Calculated properties

With LDA (VWN), we obtain for Rb2AuI (space group Fm-3m) a harmonic average of the effective mass of holes over crystal directions of 0.777 m0.
With WC, we obtain for Co1 Nb1 Pb1 (space group F-43m, cubic) (remark: doubtful) a harmonic average of the effective mass of holes over crystal directions of 1.295 m0.
With DFT-r2SCAN, we obtain for B3 O6 Sb1 (space group C2, monoclinic) a harmonic average of the effective mass of holes over crystal directions of 2.494 m0, a GH of 40.67 GPa, an E_Hill of 99.16 GPa, a Poisson's ratio νH in the Hill approximation of 0.219 and an aggregate compressional wave velocity VP of 5.470 km/s.
Calculations on Br4 H4 Hf4 S1 Te3 (space group R3m, rhombohedral) with r²SCAN+D3(BJ) yield a harmonic average of the effective mass of holes over crystal directions of 0.648 m0 and a ΔH_mix relative to HfSHBr (R3m) and HfTeHBr (R3m) of 2.512 meV per atom.
With DFT-PBEsol, we obtain for Cd2BiPSe6 (space group Cmc21) (remark: doubtful) a harmonic average of the effective mass of holes over crystal directions of 0.542 m0.
Calculations on C1 O2 (space group P42/mnm, tetragonal) with DFT-r2SCAN (remark: doubtful) yield a harmonic average of the effective mass of holes over crystal directions of 3.050 m0.
With DFT (LDA), we obtain for ScInAlN3 (space group P-3m1) a harmonic average of the effective mass of holes over crystal directions of 0.625 m0.
Calculations on Ca1 Se4 V2 (space group C2/m, monoclinic) with DFT-r2SCAN yield a harmonic average of the effective mass of holes over crystal directions of 1.850 m0 and a highest spin moment of any atom of 2.022 μ_B.
Calculations on Ba4P2FBr (space group P2/m) with DFT-r2SCAN (remark: doubtful) yield a harmonic average of the effective mass of holes over crystal directions of 2.208 m0.
With DFT-PBEsol, we obtain for O3 Sr1 Ti1 (space group I4/m, tetragonal) ((001) biaxial strain, ε = -1%) a harmonic average of the effective mass of holes over crystal directions of 2.182 m0, a ΔE vs. the undeformed cell of 1.115 meV per atom and an average of the two in-plane principal stresses (tension taken as positive) of -1.180 GPa.
With rev-vdW-DF2, we obtain for H1 K1 S1 (space group Pmm2, orthorhombic) (remark: doubtful) a harmonic average of the effective mass of holes over crystal directions of 0.993 m0.
With SG4, we obtain for C22H12Se4 (space group P-1, triclinic) a harmonic average of the effective mass of holes over crystal directions of 2.340 m0.
With r²SCAN+rVV10, we obtain for GaB2As2Sb (space group P3m1) a harmonic average of the effective mass of holes over crystal directions of 0.179 m0.
Calculations on Si (space group C2/m, monoclinic) ((010) biaxial strain, ε = +1.2%) with DFT (LDA) yield a harmonic average of the effective mass of holes over crystal directions of 0.245 m0, a ΔE vs. the undeformed cell of 3.589 meV per atom and an average of the two in-plane principal stresses (tension taken as positive) of 2.329 GPa. In experiments on unstrained Si (phase not stated), the hole mass is 0.16 m_e (smallest effective mass).
With DFT-r2SCAN, we obtain for ordered GeSe0.25Te0.75 (space group P2/c, monoclinic) a harmonic average of the effective mass of holes over crystal directions of 0.086 m0.
With DFT-PBEsol, we obtain for Ba1 Ge3 Te4 (space group Pm, monoclinic) a harmonic average of the effective mass of holes over crystal directions of 0.138 m0.
Calculations on delafossite LaCuO2 ((11-20) biaxial strain, ε = -3%) with vdW-DF (remark: doubtful) yield a harmonic average of the effective mass of holes over crystal directions of 2.027 m0.
Calculations on ordered Mg0.75Zn0.25S0.75Te0.25 (space group R3m, rhombohedral) with HISS (remark: doubtful) yield a harmonic average of the effective mass of holes over crystal directions of 0.535 m0.
Calculations on Ag3 K1 S2 Se2 Zr1 (space group Cmm2, orthorhombic) ((001) biaxial strain, ε = +1%) with AM05 yield a harmonic average of the effective mass of holes over crystal directions of 0.880 m0.
Calculations on Bi1 Lu2 O6 Sb1 (space group R3, rhombohedral) with rVV10 yield a harmonic average of the effective mass of holes over crystal directions of 5.151 m0 and a ΔH_mix relative to LuBiO3 (R3c) and LuSbO3 (R3c) of 16.68 meV per atom.
Calculations on Cl7 Sc1 Se1 (space group P1, triclinic) (keeping the AlSeCl7 lattice) with r²SCAN+D3(BJ) (remark: doubtful) yield a harmonic average of the effective mass of holes over crystal directions of 7.348 m0.
With DFT (LDA), we obtain for zinc-blende BeTe ((111) biaxial strain, ε = -0.8%) a harmonic average of the effective mass of holes over crystal directions of 0.281 m0.
With DFT-PBEsol, we obtain for AlRhF6 (space group R-3) (remark: doubtful) a harmonic average of the effective mass of holes over crystal directions of 6.194 m0.
With DFT-r2SCAN, we obtain for Na2 Sn1 Sr1 Te4 (space group I-42m, tetragonal) a harmonic average of the effective mass of holes over crystal directions of 0.567 m0.
Calculations on Be1 S2 Zn1 (space group Pmc21, orthorhombic) with r²SCAN+SOC yield a harmonic average of the effective mass of holes over crystal directions of 0.599 m0.
With SCAN, we obtain for Ca1 Ga1 Ir1 Ti1 (space group F-43m, cubic) (remark: doubtful) a harmonic average of the effective mass of holes over crystal directions of 0.915 m0.
Calculations on Ra2 Rb2 S3 (space group C2/m, monoclinic) with DFT-PBEsol (remark: doubtful) yield a harmonic average of the effective mass of holes over crystal directions of 1.045 m0.
With DFT-r2SCAN, we obtain for Ge2 O6 Sn3 Zn1 (space group P4mm, tetragonal) (P = 0.5 GPa) a harmonic average of the effective mass of holes over crystal directions of 1.285 m0.
Calculations on Ga2 Se1 Si1 (space group I-42d, tetragonal) with DFT-r2SCAN yield a harmonic average of the effective mass of holes over crystal directions of 0.205 m0, a GH of 38.25 GPa, an E_Hill of 95.84 GPa, an elastic stiffness c11 of 98.55 GPa, an elastic stiffness c12 of 49.16 GPa and an elastic stiffness c13 of 45.64 GPa.
With DFT-r2SCAN, we obtain for TiWO5 (space group C2/c) a harmonic average of the effective mass of holes over crystal directions of 2.481 m0.
With HLE16, we obtain for Ca1 Cd2 S3 (space group C2/m, monoclinic) (keeping the CaMg2S3 lattice) a harmonic average of the effective mass of holes over crystal directions of 0.626 m0.
With vdW-DF, we obtain for Cl5 F1 Pb2 (space group I4mm, tetragonal) (remark: doubtful: it relaxed to a cell whose proportions differ from the given one's by over 8%) a harmonic average of the effective mass of holes over crystal directions of 2.016 m0, a highest Γ-point phonon frequency of the simulation cell of 339.3 1/cm and a ΔH_mix relative to PbF3 (Fm-3m) and PbCl3 (Fm-3m) of -45.45 meV per atom.